Computed values

compound; symmetry; theory; result
NaTaTe2; #157; r²SCAN+rVV10; "cell volume V (Z = 3) 311.0 Å³; volume per atom 25.92 Å³"
N3Sc2Zr; #71; DFT (r2SCAN); "cell volume V 139.0 Å³; number of atoms in the cell 12; volume per atom 11.58 Å³"
PbSe2Zn; #160; DFT (LDA); cell volume V (hexagonal axes, 12 atoms) 307.6 Å³
Mg3S4Zn; #166; PET-OMAD-S (machine-learned potential); "cell volume V (hexagonal axes) 407.1 Å³; number of formula units Z 3; volume per atom 16.96 Å³"
GeSi; #156; MACE-MPA-0 (machine-learned potential); "cell volume V (12 atoms) 261.2 Å³; volume per atom 21.77 Å³"
Ba3CaTe4; #65; DFT (r2SCAN); "cell volume V 658.6 Å³; number of formula units Z 2"
AsBeCaH; #156; SevenNet-0 (machine-learned potential); "cell volume V 60.28 Å³; number of formula units Z 1"
Hf2O8SnTi; #3; PBE+U; "cell volume V (Z = 1) 166.9 Å³; volume per atom 13.91 Å³"
Ta2W2As; P4/nmm; DFT (r2SCAN); "cell volume V 169.3 Å³; number of formula units Z 2"
MoSSe; #8; HSE06+D3(BJ); "cell volume V 212.7 Å³; number of formula units Z 4; volume per atom 17.72 Å³"
RuW3; #223; DFT (r2SCAN); "cell volume V 123.5 Å³; number of formula units Z 2"
Al3AsP4Sb2; #160; DFT-PBEsol; "cell volume V (hexagonal axes) 739.3 Å³; number of atoms in the cell 30; volume per atom 24.64 Å³"
Au5MgPd6; #71; DFT (r2SCAN); cell volume V (Z = 2) 385.7 Å³
Ag3As2O8Sc; #12; hybrid DFT (HSE06); "cell volume V 381.0 Å³; number of atoms in the cell 28; volume per atom 13.61 Å³"
C8Si7Zr; #156; DFT (LDA); "cell volume V 173.4 Å³; number of formula units Z 1"
Cr4AgZnTe5Se3; Cm; PET-OMat-S (machine-learned potential); cell volume V (Z = 2) 694.5 Å³